Formula, Symmetry, System, Method, Electronic specific-heat coefficient γ [mJ/(mol K²)], lab value
V3FeMn2Ge2N2, Fmm2, -, PBEsol+DMFT, 60.89, -
ordered Ta1.5Nb0.5WPt, Pmm2, -, PBEsol+DMFT, 7.852, -
TiAu2, P4/nmm, -, PBEsol+DMFT, 4.158, -
Pt2Pd2CoNi3, C2/m, -, PBEsol+DMFT, 114.40, -
Zr3NbC4, Cmmm, -, PBEsol+DMFT, 4.368, -
Ni5SnSb, P4/mmm, -, PBEsol+DMFT, 10.430, -
ordered W0.5Mo0.5GeSi, P4/mmm, "(110) facet, 4.6 Å slab", PBEsol+DMFT, 7.125, -
Rh2CoAl4, R-3m, -, PBEsol+DMFT, 12.810, -
TiAg3, Pmmn, -, PBEsol+DMFT, 11.804, -
Co5Si, P-62m, -, PBEsol+DMFT, 45.606, -
TiIn3N4, Pm, -, PBEsol+DMFT, 11.624, -
fcc Fe, Fm-3m, -, PBEsol+DMFT, 21.12, "Fe (Im-3m): Sommerfeld coefficient = 5.02 mJ/(mol K²) (low-temperature linear term, rough value)"
CdSr2RhO5, Immm, "(001) biaxial strain, ε = -2.25%", PBEsol+DMFT, 4.932, -
Ti2TaMoSe8, Cm, -, PBEsol+DMFT, 29.45, -
Cr2B, I4/mcm, "(101) surface, 6.5 Å film", PBEsol+DMFT, 9.681, -
TiCo3, I4/mmm, -, PBEsol+DMFT, 26.136, -
W3NbSi2C6, P3m1, -, PBEsol+DMFT, 18.60, -
LuNi4Au, F-43m, on the lattice of HfNi4Au, PBEsol+DMFT, 22.734, -
ScFeC2, P4/nmm, -, PBEsol+DMFT, 18.668, -
CdMoN2, P63mc, -, PBEsol+DMFT, 1.168, -
Mn2MoN, R3m, -, PBEsol+DMFT, 23.580, -
LaRu2SiAs, I4mm, "(100) facet, 10.5 Å slab", PBEsol+DMFT, 4.720, -
CuCo5, Cmmm, "(100) biaxial strain, ε = +0.75%", PBEsol+DMFT, 171.72, -
NbW2CrN2, P4mm, -, PBEsol+DMFT, 5.274, -
Ta2WTiC4, I-4m2, -, PBEsol+DMFT, 6.592, -
TiV2WN2, Imm2, "(100) facet, 3.9 Å slab", PBEsol+DMFT, 9.480, -
A15 V3Sn, Pm-3n, "(111) biaxial strain, ε = -1.5%", PBEsol+DMFT, 22.048, -
W2ZrMoS8, P3m1, -, PBEsol+DMFT, 2.78, -
ordered MoSi0.5Ge0.5, Cmmm, -, PBEsol+DMFT, 4.618, -
YZnNiPb2, I-4m2, -, PBEsol+DMFT, 3.215, -
W2NbSi6, Fmmm, -, PBEsol+DMFT, 5.814, -
Ti2HfZn3, P4/mmm, -, PBEsol+DMFT, 3.726, -